With r²SCAN, we obtain for AlMo3 (No. 63) a unit cell volume (Z = 4) of 245.4 Å³ and a volume per atom of 15.34 Å³.
With optB86b-vdW, we obtain for Ga2Se5 (C2/m) a unit-cell volume of 348.0 Å³ and a number of atoms in the cell of 14.
Calculations on Pd9Si2 (No. 62) with r²SCAN yield a unit cell volume (44 atoms) of 640.2 Å³.
Calculations on SnCaSrO4 (No. 63) with rigid-ion Morse (force field) yield a unit-cell volume (Z = 4) of 402.5 Å³.
With HSE, we obtain for BiLaO3 (No. 12) a volume of the conventional unit cell (Z = 4) of 366.1 Å³.
Calculations on Mg2Ni (I4/mmm) with r²SCAN yield a volume of the conventional unit cell of 98.88 Å³ and a number of atoms in the cell of 6.
Calculations on PtRuW2 (No. 123) with r²SCAN yield a unit-cell volume of 59.72 Å³ and a number of atoms in the cell of 4.
With GGA-PBEsol, we obtain for LaBa2SbO6 (No. 148) a unit cell volume (hexagonal axes, Z = 3) of 476.9 Å³ and a volume per atom of 15.90 Å³.
Calculations on BiAgSCl2 (No. 63) with PBE+D3(BJ) yield a unit-cell volume (Z = 4) of 473.1 Å³.
Calculations on Li2RbPSe3S (Cm) with r²SCAN yield a unit-cell volume (16 atoms) of 402.4 Å³ and a volume per atom of 25.15 Å³.
With r2SCAN+rVV10, we obtain for BiAg3Se3 (No. 161) a conventional cell volume (hexagonal axes, Z = 6) of 1008 Å³.
With r²SCAN, we obtain for TaHfSi (No. 69) a volume of the conventional unit cell (Z = 8) of 409.4 Å³.
Calculations on Ag2CO3 (P21/m) with r²SCAN yield a unit cell volume (12 atoms) of 150.1 Å³.
With r²SCAN, we obtain for Ru4Sm3Ge13 (No. 115) a unit cell volume (Z = 1) of 413.6 Å³ and a volume per atom of 20.68 Å³.
With GGA-PBEsol, we obtain for Hg6SeTe5 (P2/m) a unit cell volume (Z = 1) of 321.7 Å³.
Calculations on rock-salt yttrium monoantimonide with r2SCAN-L yield a volume of the unit cell (8 atoms) of 237.5 Å³.
With r2SCAN+U+rVV10, we obtain for Cr3CoCl12 (No. 12) a conventional cell volume of 1396 Å³ and a number of atoms in the cell of 64.
With HSE, we obtain for Al4SbP3 (No. 4) a unit-cell volume of 328.4 Å³, a number of formula units Z of 2 and a volume per atom of 20.52 Å³.
Calculations on TiHfSr2O6 (No. 87) with GGA-PBEsol yield a unit cell volume of 252.3 Å³ and a number of formula units Z of 2.
Calculations on Y2NBi (No. 129) with HISS yield a unit-cell volume (Z = 2) of 185.6 Å³.
With GGA-PBE, we obtain for AlGa2P2Sb (No. 119) a unit cell volume (12 atoms) of 283.0 Å³.
With PET-OMat-S (machine-learned potential), we obtain for Cd2STe (R3m) a cell volume (hexagonal axes, 12 atoms) of 372.5 Å³.
With r²SCAN, we obtain for GdHTe (No. 187) a conventional cell volume (3 atoms) of 60.39 Å³.
With r²SCAN, we obtain for Ti2CaBaO6 (No. 225) a unit-cell volume of 484.9 Å³ and a number of atoms in the cell of 40.
With HSE, we obtain for Hg3Zn2Te5 (Cm) a volume of the conventional unit cell of 652.9 Å³ and a number of formula units Z of 2.
With PET-OMat-S (machine-learned potential), we obtain for fcc copper a unit cell volume of 47.13 Å³, a number of atoms in the cell of 4 and a volume per atom of 11.78 Å³.
Calculations on cadmium gallium oxide (No. 111) with GFN1-xTB (tight binding) yield a volume of the unit cell of 104.4 Å³ and a number of atoms in the cell of 7.
With rev-vdW-DF2, we obtain for FeCoSe (P-3m1) a volume of the conventional unit cell of 91.40 Å³, a number of formula units Z of 2 and a volume per atom of 15.23 Å³.
Calculations on CuRb3O2F2 (No. 71) with HSEsol yield a conventional cell volume of 621.8 Å³ and a number of atoms in the cell of 32.
With r²SCAN, we obtain for bridgmanite (magnesium metasilicate) (No. 62) a unit cell volume (20 atoms) of 162.4 Å³.
With GGA-PBEsol, we obtain for GeSi4C (P3m1) a volume of the unit cell (6 atoms) of 102.1 Å³.
With MACE-MPA-0 (machine-learned potential), we obtain for iron diindium tetrasulfide (No. 82) a volume of the unit cell of 351.1 Å³, a number of formula units Z of 2 and a volume per atom of 25.08 Å³.